Simulation summary

Ca3O6Sc2 (I4/mmm, no. 139) by rigid-ion Morse (force field) -> unit cell volume 309.4 Å³, number of atoms in the cell 22
AgCuLu2Se4 (P2/m, no. 10) by DFT (r2SCAN) -> unit cell volume (16 atoms) 363.4 Å³
Ag2HfO5Si (P2_12_12_1, no. 19) by DFT (r2SCAN) -> cell volume (36 atoms) 475.9 Å³, volume per atom 13.22 Å³
Cs2SiZn (Cmcm, no. 63) by DFT (PBEsol) -> unit cell volume (16 atoms) 576.1 Å³
As3Cd2NSn2 (C2, no. 5) by r²SCANh -> unit cell volume 388.5 Å³, number of atoms in the cell 16
GeSiTa10 (C2/m, no. 12) by HSE12s -> volume of the unit cell 416.5 Å³, number of formula units Z 2
Al7AuLa2 (P4mm, no. 99) by DFT-LDA -> cell volume V (Z = 1) 201.6 Å³
Fe2Co3Ni3 (P-4m2) by SevenNet-l3i5 (machine-learned potential) -> unit-cell volume (Z = 1) 88.06 Å³, volume per atom 11.01 Å³
Co2Si2U (C2/m, no. 12) by DFT (r2SCAN) -> unit cell volume 288.6 Å³, number of atoms in the cell 20
Ta2MnPt9 (P4/mmm) by SevenNet-l3i5 (machine-learned potential) -> unit cell volume 191.3 Å³, number of atoms in the cell 12
NbVO4 (Cmmm) by DFT (PBEsol) (remark: not the ground state) -> volume of the unit cell (Z = 2) 128.9 Å³, volume per atom 10.74 Å³
AuHf2Ni2 (P4/mbm, no. 127) by PET-OMat-S (machine-learned potential) -> volume of the unit cell (Z = 2) 161.2 Å³